## alpha-molybdenum diboride in P6/mmm
PBE results
cell volume V (Z = 1): 26.53 Å³
volume per atom: 8.842 Å³

## Cu2TaIr3S8 in I-42m
HSE06 results
unit cell volume: 1941 Å³
number of formula units Z: 8

## ordered In0.8Ga0.2As in Cm
LDA results
unit cell volume (20 atoms): 526.0 Å³

## iron oxyfluoride in Cmmm
r²SCAN+U results
unit cell volume: 132.4 Å³
number of atoms in the cell: 12

## Zn2In2S5 in R3m
rVV10 results
unit-cell volume (hexagonal axes, Z = 3): 617.8 Å³

## In4S3 in Pnnm
r2SCAN results
unit cell volume: 731.1 Å³
number of formula units Z: 4
volume per atom: 26.11 Å³

## Ti3C2Sn MAX phase
r²SCAN+SOC results
volume of the unit cell: 159.2 Å³
number of formula units Z: 2

## HfV2B6 in R-3m
PET-OMAD-S (machine-learned potential) results
unit-cell volume (hexagonal axes): 227.4 Å³
number of formula units Z: 3

## silver chromium thiophosphate in P2/c
PBE results
cell volume V: 477.4 Å³
number of atoms in the cell: 20

## HfSnO4 in I4_1/amd
PET-OMat-S (machine-learned potential) results
conventional cell volume: 317.7 Å³
number of formula units Z: 4

## CrMnIrGe in F-43m
r2SCAN results
volume of the conventional unit cell (Z = 4): 218.9 Å³

## ordered Sr0.5Ba0.5O2 in C2/m
PBEsol results
unit cell volume (12 atoms): 178.4 Å³

## CuS2 in R-3m
r²SCAN+rVV10 results
conventional cell volume (hexagonal axes, 9 atoms): 145.4 Å³
volume per atom: 16.15 Å³

## LiYSe2 in R3m
PET-OMat-S (machine-learned potential) results
volume of the conventional unit cell (hexagonal axes, Z = 3): 292.4 Å³
volume per atom: 24.37 Å³

## TiNb2Sn in P4_2/mmc
r2SCAN results
volume of the conventional unit cell (Z = 2): 147.8 Å³

## FePd7 in I4/mmm
r2SCAN results
volume of the unit cell: 235.0 Å³
number of formula units Z: 2